Computed values

YRh2Sn (space group Fm-3m) | r²SCAN | mean Rh spin moment together with the spin it induces in its surroundings 0.37 μB
BeZnSi2As4 (space group I-4), Li(Zn) defect, optimal growth conditions for forming the defect | r2SCAN with HSE06 band edges | defect formation energy at the valence band maximum (q = 0) 1.14 eV | defect formation energy at the valence band maximum (q = -1) 1.19 eV
Rb2SrO2 (space group P-3m1) | PBEsol+D3 (remark: doubtful: it relaxed to a cell whose proportions differ from the given one's by over 8%) | minimum optical phonon frequency ω_min at the Γ point (imaginary modes negative) 68.15 cm-1
calcite-type VBO3 (space group R-3c), double counting: following, bands: r2scan, kelvin: 600, wavelength: 633 | r2SCAN+DMFT at 600 K with no U on the anions | reflectivity at 633 nm (DMFT) 12 % | α_DMFT(λ = 633 nm) 3.1 per μm | E(α = 5 μm⁻¹) in DMFT (insulator) 2.4 eV | solar absorptance α_s of a 200 nm thick film (DMFT) 36 %
Sr6N3HI2 (space group P-3m1) | r2SCAN+rVV10 | atomic volume 24.2 Å³ per atom
TiNbMoCu5 (space group P4/mmm) | HSE06 | minimum optical phonon frequency ω_min at the Γ point (imaginary modes negative) 129.9 cm-1
C18H4N2O4 (space group P21/c) | r2SCAN+rVV10 | b-axis hole effective mass 4.3 m_0 | hole effective mass m_h* at 5° from [001] 9.7 m_0 | m_h at 5° to the (100) plane normal 36 m_0
ScRh6Si4 (space group P-6m2) | r²SCAN | CIELAB lightness 76 | CIELAB a* 3 | b* 1 | CIELAB chroma C* 3